DFT results

[DFT-r2SCAN] Li2CuSb (space group F-43m): unit cell volume (Z = 4) = 250.7 Å³
[PET-OMat-S (machine-learned potential)] HfTaSi2 (space group R-3m): volume of the conventional unit cell (hexagonal axes, 12 atoms) = 216.4 Å³
[DFT-r2SCAN] LaAu2ZnSb (space group P4/nmm): volume of the unit cell (Z = 2) = 226.7 Å³
[r2SCAN+D3(BJ)-ATM] O5Ta2 (space group Cmmm): unit cell volume (14 atoms) = 192.5 Å³, volume per atom = 13.75 Å³
[DFT-r2SCAN] Br3SbSr3 (space group Pm-3m): conventional cell volume = 266.0 Å³, number of formula units Z = 1, volume per atom = 38.00 Å³
[DFT-r2SCAN] AgPdSc2 (space group Fm-3m): volume of the unit cell (Z = 4) = 301.4 Å³, volume per atom = 18.84 Å³
[DFT-r2SCAN] AsCr3Hf3P2 (space group P-62m): conventional cell volume (Z = 1) = 131.1 Å³, volume per atom = 14.57 Å³
[DFT-r2SCAN] Ba2CoLi2O2Se2 (space group I4/mmm) (remark: doubtful: the cell isn't fully relaxed): unit cell volume = 345.2 Å³, number of formula units Z = 2, volume per atom = 19.18 Å³
[DFT-PBE] CrLu2Mn3 (space group Cmcm): unit cell volume = 387.6 Å³, number of formula units Z = 4
[r2SCAN+rVV10] In2S2Sb (space group P-3m1): volume of the conventional unit cell = 284.5 Å³, number of formula units Z = 2
[rSCAN] Au (space group Im-3m): cell volume V (2 atoms) = 35.57 Å³
[PET-OMAD-S (machine-learned potential)] NbW2Pt2Si6 (space group Cm): conventional cell volume = 314.9 Å³, number of atoms in the cell = 22, volume per atom = 14.31 Å³
[DFT-PBEsol] AsGa3P2 (space group P3m1): unit cell volume = 125.5 Å³, number of atoms in the cell = 6, volume per atom = 20.91 Å³
[DFT-PBE] TaNb2PO10 (space group Pm): unit cell volume (Z = 1) = 219.2 Å³
[DFT-r2SCAN] O3SrTi (space group P2_1/m): conventional cell volume = 163.4 Å³, number of formula units Z = 2
[DFT-PBEsol] C2Hf4InSb (space group P-6m2): unit cell volume (8 atoms) = 136.4 Å³